Calculations on YScIn4Al2N8 (Fmm2) with PBE yield a cell volume V of 770.3 Å³ and a number of formula units Z of 4.

With PBEsol, we obtain for HfW2MoSi4 (Pm) a cell volume V (Z = 1) of 116.9 Å³.

With optB88-vdW, we obtain for GeBi2Se2Te2 (Imm2) a cell volume V (14 atoms) of 463.6 Å³.

Calculations on Ge2S2TeSe (Pmc21) with rev-vdW-DF2 yield a cell volume V (12 atoms) of 274.7 Å³.

With r²SCAN, we obtain for ScZr5O6 (P-6) a cell volume V (Z = 1) of 152.6 Å³ and a volume per atom of 12.72 Å³.

Calculations on BaRhZn2 (R-3m) with BEEF-vdW yield a cell volume V (hexagonal axes, 12 atoms) of 293.8 Å³ and a volume per atom of 24.48 Å³.

Calculations on CsCl-type MgRh (Pm-3m) with r²SCAN yield a cell volume V of 29.45 Å³ and a number of atoms in the cell of 2.

With r2SCAN+U, we obtain for KAg2FeV2O8 (P-3) a cell volume V of 189.0 Å³ and a number of formula units Z of 1.

With r²SCAN, we obtain for ZrMoSi2 (P21/m) a cell volume V of 126.6 Å³ and a number of atoms in the cell of 8.

Calculations on Cs3La3Te5S (Cm) with r²SCAN yield a cell volume V (24 atoms) of 1013 Å³.

Calculations on HfAuGa (P-6m2) with PBE yield a cell volume V (Z = 2) of 109.7 Å³.

Calculations on SiO2 (P6222) with PBEsol yield a cell volume V (Z = 3) of 124.2 Å³.

With r²SCAN, we obtain for TlBaLaSc2Se2S4 (Cc) a cell volume V (44 atoms) of 1134 Å³.

Calculations on Ca2Li3 (P-3m1) with HSE06 yield a cell volume V of 156.7 Å³ and a number of formula units Z of 1.

Calculations on TiNbMoSi5 (P4/mmm) with r²SCAN yield a cell volume V of 115.0 Å³ and a number of formula units Z of 1.

Calculations on In2GaBSb2As2 (Pmm2) with PBEsol yield a cell volume V (8 atoms) of 203.4 Å³ and a volume per atom of 25.42 Å³.